Computed values

We ran r2SCAN+rVV10 shifted to the HSE06 gap on C10H12F2O2S (P21) and found that its refractive index at 589 nm (at 25° from a) is 1.64, its refractive index at 589 nm (along b) is 1.70 and its refractive index at 589 nm (at 29° from c) is 1.83.